TiAgAu4 (Pmmm) by r2SCAN => energy above the hull (EAH) 53 meV/atom, cohesive energy (E_coh) 3.77 eV per atom, DOS at the Fermi level 0.50 per eV per atom, bare Sommerfeld coefficient 7.08 mJ/(mol K²), calculated density 15.13 g/cc, SOC-corrected formation energy -0.237 eV per atom
NiGaSn (F-43m) by PBEsol => lowest ω_opt(Γ) (< 0 if imaginary) 151.9 1/cm, directionally averaged linear coefficient of thermal expansion (CTE) at room temperature 14.46 10⁻⁶/K, Grüneisen constant γ at room temperature 1.924, Cp(300 K) 73.95 J/(mol K), standard entropy at 298.15 K 107.64 J/(mol K)